* Xe(100) deposited on InSb(100): r2SCAN+rVV10 work of separation 0.133 J m⁻², shortest interfacial contact distance 4.08 angstrom, interface dipole barrier -0.215 eV
* CsS(101) deposited on BaBiO3(111): r2SCAN+rVV10 work of separation 0.317 J m⁻², shortest interfacial contact distance 2.83 angstrom, interface dipole barrier -2.13 eV
* LiBr(100) deposited on Ga2AsP(100) [zincblende (110)], coincidence cell 2: r2SCAN+rVV10 work of separation 0.402 J m⁻², shortest interfacial contact distance 2.63 angstrom, interface dipole barrier -0.748 eV
* Fm-3m CaO(100) on P42/mnm TiO2(100): r2SCAN+rVV10 work of separation 0.387 J m⁻², shortest interfacial contact distance 2.56 angstrom, interface dipole barrier -1.04 eV
* Nb(110) on SnO2(100) (rutile structure): r2SCAN+rVV10 (remark: the interface didn't stay intact; this method failed its lab check) work of separation 4.13 J m⁻², interfacial work of adhesion (bounded above by 2γ of the metal) 4.13 J m⁻², angle of contact 48 deg
* V3B4(001) deposited on TiO2(100) [P4_2/mnm]: r2SCAN+rVV10 (remark: this method failed a lab check: work of separation) work of separation 2.52 J m⁻²
* P42/mnm FeGa3(001) on F-43m CdS(100): r2SCAN+rVV10 work of separation 1.48 J m⁻², shortest interfacial contact distance 2.40 angstrom, interface dipole barrier 0.0339 eV
* TiN(100) deposited on ZnSb2O6(100): r2SCAN+rVV10 (remark: this method failed a lab check: work of separation) work of separation 2.62 J m⁻²
* NbIr3(111) deposited on Ta2O5(100): r2SCAN+rVV10 (remark: this method failed a lab check: work of separation) work of separation 1.99 J m⁻²
* P42/mnm TaO2(110) on R-3m SrSn2As2(0001): r2SCAN+rVV10 work of separation 0.53 J m⁻², shortest interfacial contact distance 2.59 angstrom, ΔΦ (TaO2 relative to SrSn2As2) 0.15 eV
* P-6m2 NbN(10-10) on Fm-3m AgBr(100): r2SCAN+rVV10 (remark: this method failed a lab check: work of separation) work of separation 0.523 J m⁻²
* P-6m2 TaN(10-11) on P-3m1 CaMg2Sb2(0001): r2SCAN+rVV10 (remark: this method failed a lab check: work of separation) work of separation 2.36 J m⁻²